{"compound": "Pd1 S1 Se1", "space_group": "P3m1, no. 156", "method": "r2SCAN+rVV10", "unscreened plasma energy of free electrons [eV]": 3.61, "least unscreened plasma energy over polarisations [eV]": 3.46, "plasmonic quality −ε1/ε2 at 633 nm": 0.13, "sunlight absorbed by an opaque piece [%]": 36, "daylight through a 10 nm film [%]": 15}